Simulation summary

r²SCAN run on Mn3WN4 (P-43m) finished: mass density = 6.75 g/cc, E_coh = 5.23 eV per atom
r²SCAN+rVV10 run on HfOS (I4/m) finished: mass density = 7.08 g/cc, energy relative to competing phases = 100 meV per atom, E_coh = 6.96 eV per atom